Computed values

Task: estimate the r²SCAN result for Ta10Ir4Cu in P42/mnm.
Answer: magnetic moment 0.00 μB per formula unit

Task: estimate the GGA-PBEsol result for Ca3HfMn2O9 in P-3m1.
Answer: magnetic moment 0.00 μB per formula unit

Q: What does HSE give for ZnGaBS4 in I-4?
A: The magnetic moment is 0.00 μB per formula unit.

Task: estimate the r²SCAN result for rock-salt vanadium(IV) carbide in Fm-3m.
Answer: magnetic moment 0.00 μB per formula unit

Task: estimate the r²SCAN result for V4GaSnC2 in P-6m2 (remark: the magnetic order is undecided).
Answer: magnetic moment 0.00 μB per formula unit

Q: What does GGA-PBEsol give for HfVN2 in P4/mmm (remark: doubtful; another spin order may be lower)?
A: The magnetic moment is 0.95 μB per formula unit.

Task: estimate the r²SCAN result for MgCdSi in P63mc.
Answer: magnetic moment 0.00 μB per formula unit

Q: What does r²SCAN give for LuScRuCu in P4/nmm?
A: The magnetic moment is 0.00 μB per formula unit.

Q: What does r²SCAN give for LiTa2N3 in Pnma?
A: The magnetic moment is 0.00 μB per formula unit.

Task: estimate the PBE+U result for Li4Cr3Ni3O12 in F222 (remark: another spin order may be lower).
Answer: magnetic moment 10.01 μB per formula unit

Task: estimate the WC result for CoCu3Al4 in P4/mmm.
Answer: magnetic moment 0.24 μB per formula unit

Task: estimate the r²SCAN+rVV10 result for Ba2SmInSe5 in Cmc21 (remark: 4f moments left out).
Answer: magnetic moment 0.00 μB per formula unit

Q: What does r²SCAN+rVV10 give for InClF2 in P-1?
A: The magnetic moment is 0.00 μB per formula unit.

Task: estimate the r²SCAN result for ScMoC2 in P-6m2.
Answer: magnetic moment 0.00 μB per formula unit

Task: estimate the r²SCAN+rVV10 result for double perovskite Ba2CaTeO6.
Answer: magnetic moment 0.00 μB per formula unit

Task: estimate the r²SCAN result for Os2Ga5Si in Fmmm.
Answer: magnetic moment 0.00 μB per formula unit

Q: What does r²SCAN+rVV10 give for Pb4SBr6 in Cm?
A: The magnetic moment is 0.00 μB per formula unit.

Task: estimate the r²SCAN result for Cs2K2NiO4 in Pmmn (remark: the magnetic order is undecided).
Answer: magnetic moment 4.00 μB per formula unit

Q: What does r²SCAN give for Pd2In3 in P-3m1?
A: The magnetic moment is 0.00 μB per formula unit.

Task: estimate the HSE result for ZnZrN2 in R-3m.
Answer: magnetic moment 0.00 μB per formula unit

Q: What does r²SCAN give for LaMg2GaGe in I4mm?
A: The magnetic moment is 0.36 μB per formula unit.

Task: estimate the r²SCAN result for BaFeO3 in I4/mmm.
Answer: magnetic moment 4.0 μB per formula unit

Q: What does HSE give for ZnS2O7 (zinc pyrosulfate) in C2?
A: The magnetic moment is 0.00 μB per formula unit.

Task: estimate the B3LYP result for MgBeGe2P4 in I-4.
Answer: magnetic moment 0.00 μB per formula unit

Task: estimate the r²SCAN result for NiBe4Al in P63mc.
Answer: magnetic moment 0.00 μB per formula unit

Task: estimate the r²SCAN result for Sc2ZnAl3Ge4 in Pm.
Answer: magnetic moment 0.00 μB per formula unit

Q: What does r²SCAN give for breithauptite (nickel monoantimonide) in P63/mmc?
A: The magnetic moment is 0.00 μB per formula unit.

Q: What does r²SCAN give for Fe9ZnGe2 in P4/mmm?
A: The magnetic moment is 22.20 μB per formula unit.

Q: What does r²SCAN give for Ta5Co2B12 in Immm?
A: The magnetic moment is 0.00 μB per formula unit.

Task: estimate the r²SCAN result for V6AuAl in Pm-3.
Answer: magnetic moment 0.00 μB per formula unit

Q: What does optPBE-vdW give for Co2PdCu2 in C2/m (remark: another spin order may be lower)?
A: The magnetic moment is 3.32 μB per formula unit.

Q: What does r²SCAN give for ZrNb2O in P4/nmm?
A: The magnetic moment is 0.00 μB per formula unit.